[PET-OMat-S (machine-learned potential)] K3ErV2O8 (P-3m1): cell volume = 237.7 Å³, number of atoms in the cell = 14, volume per atom = 16.98 Å³
[r²SCAN] NiIn4 (I4/mmm): conventional cell volume = 216.2 Å³, number of formula units Z = 2